At the r2SCAN+rVV10 level, monoclinic Ag2PoSe3 [C2/c] shows an energy above the hull (EAH) of 0.0 meV/atom, a cohesive energy Ec of 2.93 eV atom⁻¹, a DOS at the Fermi level of 0.14 per eV per atom, a γ_band of 1.98 mJ/(mol K²), a crystallographic density Dx of 7.89 g/cm3 and an E_form (SOC) of -0.089 eV atom⁻¹.
According to r²SCAN, monoclinic Y2AlSi [P21/m] has an energy above the hull (EAH) of 5 meV/atom, a cohesive energy Ec of 4.86 eV atom⁻¹, a DOS at the Fermi level of 0.35 per eV per atom, a γ_band of 3.32 mJ/(mol K²) and a crystallographic density Dx of 4.11 g/cm3.
At the r²SCAN level, monoclinic Y4CoAl [C2/c] shows an energy above the hull (EAH) of 69 meV/atom, a cohesive energy Ec of 4.29 eV atom⁻¹, a DOS at the Fermi level of 0.76 per eV per atom, a γ_band of 10.80 mJ/(mol K²) and a crystallographic density Dx of 4.63 g/cm3.
At the r2SCAN+rVV10 level, 1T-NbTe2 shows an energy above the hull (EAH) of 33 meV/atom, a cohesive energy Ec of 4.44 eV atom⁻¹, a DOS at the Fermi level of 0.57 per eV per atom, a γ_band of 4.05 mJ/(mol K²), a crystallographic density Dx of 7.09 g/cm3 and an E_form (SOC) of -0.509 eV atom⁻¹. Experimentally, NbTe2 (C2/m) has a Sommerfeld coefficient of 3 mJ/(mol K²) and a density of 7.62 g/cm³.
According to r²SCAN, orthorhombic TiPtCu [Cmcm] has an energy above the hull (EAH) of 71 meV/atom, a cohesive energy Ec of 5.36 eV atom⁻¹, a DOS at the Fermi level of 0.61 per eV per atom, a γ_band of 4.35 mJ/(mol K²), a crystallographic density Dx of 11.98 g/cm3 and an E_form (SOC) of -0.608 eV atom⁻¹.
At the r²SCAN level, hexagonal ScNb2Zn6 [P6/mmm] shows an energy above the hull (EAH) of 108 meV/atom, a cohesive energy Ec of 3.04 eV atom⁻¹, a DOS at the Fermi level of 0.53 per eV per atom, a γ_band of 11.25 mJ/(mol K²) and a crystallographic density Dx of 7.32 g/cm3.
According to r²SCAN, Ta2V3Ga [R-3m] has an energy above the hull (EAH) of 41 meV/atom, a cohesive energy Ec of 5.65 eV atom⁻¹, a DOS at the Fermi level of 0.99 per eV per atom, a γ_band of 13.98 mJ/(mol K²), a crystallographic density Dx of 10.84 g/cm3 and an E_form (SOC) of -0.193 eV atom⁻¹.
According to r²SCAN, Sc4Cr2Si3C3 [C2/c] has an energy above the hull (EAH) of 56 meV/atom, a cohesive energy Ec of 5.53 eV atom⁻¹, a DOS at the Fermi level of 0.26 per eV per atom, a γ_band of 7.4 mJ/(mol K²) and a crystallographic density Dx of 4.01 g/cm3.
According to r²SCAN, monoclinic Ni4ZnAl [C2/m] has an energy above the hull (EAH) of 105 meV/atom, a cohesive energy Ec of 4.21 eV atom⁻¹, a DOS at the Fermi level of 0.64 per eV per atom, a γ_band of 9.12 mJ/(mol K²) and a crystallographic density Dx of 8.06 g/cm3.
According to r2SCAN+rVV10, monoclinic Cs3Th2PuSe6 [C2/m] has an energy above the hull (EAH) of 12 meV/atom, a cohesive energy Ec of 4.73 eV atom⁻¹, a DOS at the Fermi level of 0.39 per eV per atom, a γ_band of 10.9 mJ/(mol K²), a crystallographic density Dx of 6.49 g/cm3 and an E_form (SOC) of -1.804 eV atom⁻¹.
According to r²SCAN, cubic SrScAl4 [F-43m] has an energy above the hull (EAH) of 102 meV/atom, a cohesive energy Ec of 3.68 eV atom⁻¹, a DOS at the Fermi level of 0.51 per eV per atom, a γ_band of 7.26 mJ/(mol K²) and a crystallographic density Dx of 3.23 g/cm3.
At the r²SCAN level, tetragonal RaMgSi [P4/nmm] shows an energy above the hull (EAH) of 0.0 meV/atom, a cohesive energy Ec of 2.98 eV atom⁻¹, a DOS at the Fermi level of 0.09 per eV per atom, a γ_band of 0.63 mJ/(mol K²), a crystallographic density Dx of 5.14 g/cm3 and an E_form (SOC) of -0.370 eV atom⁻¹.
At the r²SCAN level, ScAg2Bi [P4/mmm] shows an energy above the hull (EAH) of 154 meV/atom, a cohesive energy Ec of 3.28 eV atom⁻¹, a DOS at the Fermi level of 0.28 per eV per atom, a γ_band of 2.64 mJ/(mol K²), a crystallographic density Dx of 9.18 g/cm3 and an E_form (SOC) of -0.250 eV atom⁻¹.
According to r²SCAN, tetragonal Nb6FeRu [I4/mmm] has an energy above the hull (EAH) of 56 meV/atom, a cohesive energy Ec of 6.28 eV atom⁻¹, a DOS at the Fermi level of 0.64 per eV per atom, a γ_band of 12.00 mJ/(mol K²) and a crystallographic density Dx of 8.89 g/cm3.
At the r²SCAN level, orthorhombic YAg7Ga5 [Imm2] shows an energy above the hull (EAH) of 66 meV/atom, a cohesive energy Ec of 3.08 eV atom⁻¹, a DOS at the Fermi level of 0.29 per eV per atom, a γ_band of 8.8 mJ/(mol K²) and a crystallographic density Dx of 8.69 g/cm3.
At the r²SCAN level, Sr2Au2Al [Fdd2] shows an energy above the hull (EAH) of 37 meV/atom, a cohesive energy Ec of 3.51 eV atom⁻¹, a DOS at the Fermi level of 0.67 per eV per atom, a γ_band of 7.90 mJ/(mol K²), a crystallographic density Dx of 7.40 g/cm3 and an E_form (SOC) of -0.716 eV atom⁻¹.